Sr3TeS2 [Immm, no. 71] | r2SCAN+rVV10 | m*_h,a: 0.27 m0 | effective mass of holes in the c direction: 1.1 m0 | hole effective mass along b: 1.6 m0
Cs2TlBr5 [Pnma] | r2SCAN+rVV10 | hole effective mass along b: 0.59 m0
potassium aluminum carbonate hydroxide (KAl(CO3)(OH)2) [Cmcm, no. 63] | r²SCAN | hole effective mass along b: 3.6 m0 | effective mass of holes in the c direction: 4.3 m0 | m*_h,a: 11 m0
Y(OH)2I [P21/m, no. 11] | r2SCAN+rVV10 | hole effective mass along b: 0.25 m0 | m_h* (8° from a): 1.9 m0 | hole effective mass m_h* at 8° from the (001) normal: 5.4 m0